Calculated properties

compound & symmetry & method & result \\
\hline
TaSiCSn & No. 25 & r²SCAN & conventional cell volume 67.54 Å³; number of atoms in the cell 4; volume per atom 16.88 Å³ \\
Li$_{4}$Pb & No. 166 & r²SCAN & cell volume (hexagonal axes, 15 atoms) 280.2 Å³ \\
Sr$_{2}$InGeTe$_{5}$ & No. 36 & r²SCAN+rVV10 & unit-cell volume 1182 Å³; number of formula units Z 4; volume per atom 32.83 Å³ \\
cubic antiperovskite Ba$_{3}$SnO & - & AM05 & cell volume V (5 atoms) 160.7 Å³ \\
CrRhO$_{3}$ & No. 148 & HSE & unit cell volume (hexagonal axes, 30 atoms) 301.2 Å³ \\
Y$_{4}$N$_{2}$Br$_{5}$Cl & No. 8 & SevenNet-l3i5+D3(BJ) (machine-learned potential) & unit cell volume 590.0 Å³; number of formula units Z 2 \\
TaCuAl2 & I4/mmm & PET-OMat-S (machine-learned potential) & unit cell volume 123.8 Å³; number of atoms in the cell 8 \\
BaScSnS & Cmcm & r²SCAN & volume of the conventional unit cell 445.6 Å³; number of atoms in the cell 16 \\